DFT-r2SCAN predicts that LiZr3Pd2N (space group Pmma) has a calculated VBM–CBM gap of 0.0 eV.
r2SCAN shifted to the HSE06 gap gives triclinic Pr2MoTe4O14 (space group P-1, no. 2) a long-wavelength index of refraction of 2.01, a high-frequency dielectric constant of 4.03, a refractive index n (λ = 589 nm) of 2.06, a birefringence Δn at long wavelengths of 0.092, a Δn at 589 nm of 0.100 and a constringence of 27.
an optimally tuned hybrid with spin-orbit coupling gives hexagonal YAlO3 (based on the r2SCAN crystal structure) a calculated lowest direct bandgap of 6.87 eV.
DFT-r2SCAN gives rhombohedral CePrN2 (cerium praseodymium nitride) (space group R-3m, no. 166) (remark: 4f levels left out) a calculated VBM–CBM gap of 0.0 eV.